First-principles data

TaO2(110) (P42/mnm)/Na3Sb(0001) (P63/mmc) interface; r²SCAN+rVV10 (remark: this method failed a lab check: work of separation); ideal work of separation (W_sep) 0.966 J/m^2
SrNi(CN)4·5H2O (space group C2/m, no. 12); r²SCAN+rVV10; EFG Vzz (Sr) 3.62 ×10²¹ V/m²; quadrupole asymmetry parameter for strontium 0.17; magnitude of the Sr quadrupole coupling constant 26.7 MHz; highest NQR transition frequency for Sr 4.44 MHz
Sr2B5O9(OH)·H2O (space group P1); r2SCAN; density of states effective mass for electrons 0.60 m_e; conduction-band effective DOS at room temperature 1.2e+19 per cm³; energy difference between the first and second conduction bands 0.74 eV; effective hole mass 11 m_e; density of states effective mass of holes 10 m_e; valence-band effective DOS at room temperature 8e+20 per cm³
InMg2Sn3 (space group P4/mmm, no. 123); r2SCAN; shear elastic modulus 8.5 GPa; Young's modulus 24.0 GPa; negative ratio of transverse to axial strain 0.41; mass density 5.78 g/cm^3; bulk modulus −V(∂P/∂V) 45.3 GPa; universal anisotropy factor AU 0.96
Cl6NaSmSr (space group P-31c, no. 163); r²SCAN+rVV10; electron effective mass m* 2.40 m_e
RbBaCrCl6 (space group P-31c); r²SCAN+U+rVV10; avg. Bader charge (Rb) 0.87 e; avg. Bader charge (Ba) 1.64 e; avg. Bader charge (Cr) 1.68 e; avg. Bader charge (Cl) -0.70 e
HoHg(100) (Pm-3m)/InN(10-10) (P63mc) interface; r²SCAN+rVV10 (remark: this method failed a lab check: work of separation); ideal work of separation (W_sep) 3.17 J/m^2
Ga9Pd3Yb2 (space group C2/c, no. 15); r2SCAN; average Bader volume of Yb 15.7 Å3; average Bader volume of Pd 19.6 Å3; average Bader volume of Ga 16.2 Å3
AgAl3Sc3Sn2 (space group P-62m, no. 189); r2SCAN; real permittivity ε′ at 633 nm 1.6; imaginary dielectric function ε2(633 nm) 25
O14Sr5W3 (space group Cc, no. 9); r²SCAN shifted to the HSE06 gap; n (E ∥ a, λ = 589 nm) 2.07; refractive index along the b axis at 589 nm 2.09; refractive index at 589 nm for light polarized along c 2.15
Co6Ru(10-11) surface (space group R-3, no. 148), 8.3 Å thick film; HSE06; calculated band gap 0.00 eV
C12H7BrN2O2S (space group P-1, no. 2); HSE06; calculated minimum direct band gap 3.37 eV; bandgap calculated with spin–orbit coupling (SOC) 3.29 eV
AgLa2Pt4Si3 (space group P-4m2, no. 115); r2SCAN; EFG Vzz (La) -5.14 ×10²¹ V/m²; quadrupole asymmetry parameter for lanthanum 0.91; magnitude of the La quadrupole coupling constant 25.6 MHz; highest NQR transition frequency for La 5.00 MHz; EFG Vzz (Ag) 7.06 ×10²¹ V/m²; quadrupole asymmetry parameter for silver 0.00
KNa3O5Ru (space group C2/m, no. 12); r2SCAN; energy above the convex hull 0.0 meV per atom; cohesive energy (E_coh) 4.00 eV per atom; mass density 3.33 g/cm^3
BaCu2P2Sr (space group P-3m1, no. 164); r2SCAN; density of states at the Fermi level 0.12 per eV per atom
CrCu2FeO4 (space group P-3m1, no. 164); r²SCAN+U; average volume per atom 11.2 Å^3/atom
Pt2NiGe (space group Fmmm); r2SCAN (remark: may be too low, without LO-TO splitting); maximum phonon frequency 248 1/cm
Fm-3m MgO(100) on F-43m CdS(100); r²SCAN+rVV10; ideal work of separation (W_sep) 0.65 J/m^2; shortest nearest-neighbour distance across the interface 2.33 Å; interfacial dipole energy -0.67 eV
Li2SiO3 (space group Cmc21), (100) surface; r²SCAN+rVV10; surface IP 6.17 eV
Zr2TiIr3 (space group Immm); r2SCAN; avg. Bader charge (Zr) 1.72 e; avg. Bader charge (Ti) 1.59 e; avg. Bader charge (Ir) -1.68 e
NiV3O8 (space group C2); r²SCAN+U (remark: without LO-TO splitting); highest Γ-point phonon frequency 986 1/cm
AgCuIn2S4 (space group I-42m, no. 121), substitutional Mg on the In site (MgIn), under the most favorable growth conditions for the defect; r²SCAN with HSE06 band edges; formation energy at the VBM for charge state 0 0.92 eV; formation energy at the VBM for charge state -1 1.00 eV
AgZnAlF6 (space group P-31c), holes; HSE06 + SOC (remark: The holes are so heavy that they may hop rather than move in bands, which the calculation assumes); S at carrier concentration 1e+18 cm⁻³ and T = 600 K 848 uV/K; S at carrier concentration 1e+19 cm⁻³ and T = 600 K 650 uV/K; S at carrier concentration 1e+20 cm⁻³ and T = 600 K 451 uV/K; S at carrier concentration 1e+21 cm⁻³ and T = 600 K 252 uV/K
scheelite-type NaO4Re, electrons in the conduction band; r²SCAN + SOC; maximum PF/τ at room temperature 7.2 ×10¹⁰ W/(m K² s); maximum PF/τ at 600 K 13 ×10¹⁰ W/(m K² s); maximum PF/τ at 900 K 16 ×10¹⁰ W/(m K² s)